r2SCAN+U predicts that KNa2Ni2O4 (P21/c) has a pressure coefficient of the band gap dE_g/dP of -13.8 meV/GPa, a computed change in band gap per unit volumetric strain of 0.77 eV, a computed derivative of the smallest direct gap with respect to ln V of 0.80 eV, a volume dependence of the magnetic moment, ∂ln m/∂ln V of 0.73 and a B of 55.7 GPa.
r2SCAN+rVV10 predicts that C12H21NO4 (No. 1) has a pressure coefficient of the band gap dE_g/dP of -41.0 meV/GPa, a computed change in band gap per unit volumetric strain of 0.38 eV, a computed derivative of the smallest direct gap with respect to ln V of 0.16 eV and a B of 9.4 GPa.